{"compound": "orthorhombic Cu₂ZnSiSe₂S₂", "space_group": "Fmm2", "method": "DFT-r2SCAN", "largest Pockels coefficient [pm/V]": 1.70, "largest n3r [pm/V]": 35.9, "largest n3r over the permittivity along the field [pm/V]": 3.65}
{"compound": "tetragonal Cu₂GaAlS₄", "space_group": "I4̄", "method": "DFT-r2SCAN", "largest Pockels coefficient [pm/V]": 1.15, "largest n3r [pm/V]": 19.7, "largest n3r over the permittivity along the field [pm/V]": 2.26}
{"compound": "orthorhombic KNaSnF₆", "space_group": "Pna2₁", "method": "DFT-r2SCAN", "largest Pockels coefficient [pm/V]": 0.39, "largest n3r [pm/V]": 1.02, "largest n3r over the permittivity along the field [pm/V]": 0.20}
{"compound": "AgZn2GaO4", "space_group": "I-42m", "method": "DFT-r2SCAN", "largest Pockels coefficient [pm/V]": 12.3, "largest n3r [pm/V]": 135, "largest n3r over the permittivity along the field [pm/V]": 13.6}
{"compound": "tetragonal Ba₂GeTe₂F₂", "space_group": "P4̄m2", "method": "r2SCAN and r2SCAN+rVV10", "largest Pockels coefficient [pm/V]": 6.50, "largest n3r [pm/V]": 125, "largest n3r over the permittivity along the field [pm/V]": 8.75}
{"compound": "orthorhombic WO₃", "space_group": "P2₁2₁2₁", "method": "DFT-r2SCAN", "largest Pockels coefficient [pm/V]": 0.46, "largest n3r [pm/V]": 6.25, "largest n3r over the permittivity along the field [pm/V]": 0.61}
{"compound": "cubic MgCd₃O₄", "space_group": "P4̄3m", "method": "DFT-r2SCAN", "largest Pockels coefficient [pm/V]": 5.36, "largest n3r [pm/V]": 57.3, "largest n3r over the permittivity along the field [pm/V]": 6.08, "refractive index": 2.203}
{"compound": "tetragonal CaLaAlO₄", "space_group": "I4mm", "method": "DFT-r2SCAN", "largest Pockels coefficient [pm/V]": 2.53, "largest n3r [pm/V]": 20.5, "largest n3r over the permittivity along the field [pm/V]": 1.10}
{"compound": "rhombohedral Nb₃Sb(PO₄)₆", "space_group": "R3", "method": "DFT-r2SCAN", "largest Pockels coefficient [pm/V]": 3.73, "largest n3r [pm/V]": 23.6, "largest n3r over the permittivity along the field [pm/V]": 1.92}
{"compound": "rhombohedral BiZn₂SbO₆", "space_group": "R3", "method": "DFT-r2SCAN", "largest Pockels coefficient [pm/V]": 24.0, "largest n3r [pm/V]": 242, "largest n3r over the permittivity along the field [pm/V]": 5.10}